Simulation summary

Experiment gives Ru (P63/mmc) a linear thermal expansion coefficient of 6.4 10⁻⁶/K (hcp), a linear thermal expansion coefficient of 6.7 10⁻⁶/K (hcp, in the basal plane, 300 K), a linear thermal expansion coefficient of 8.6 10⁻⁶/K (along c, 293 K) and a heat capacity of 24.1 J/(mol K) (293 K). When Ru is calculated with PET-OMAD-S (machine-learned potential), the lowest zone-centre optic mode frequency (negative when imaginary) is 207.0 cm-1, the coefficient of linear expansion at 300 K averaged over the three principal axes is 5.768 10⁻⁶/K, the linear thermal expansion coefficient perpendicular to the c axis at 300 K is 3.927 10⁻⁶/K, the linear thermal expansivity along c at 300 K is 9.448 10⁻⁶/K, the macroscopic Grüneisen parameter at 300 K is 1.966 and the Cp (300 K) is 23.18 J/(mol K). As measured, Cu2Sb (P4/nmm) has a heat capacity of 18.35 cal/(mol K) and a standard entropy of 30.4 cal/(mol K). We ran DFT (PBEsol) on cuprostibite (Cu2Sb) and found that its lowest zone-centre optic mode frequency (negative when imaginary) is 81.44 cm-1, its coefficient of linear expansion at 300 K averaged over the three principal axes is 17.52 10⁻⁶/K, its macroscopic Grüneisen parameter at 300 K is 2.241, its Cp (300 K) is 75.42 J/(mol K) and its entropy at 298.15 K is 118.11 J/(mol K).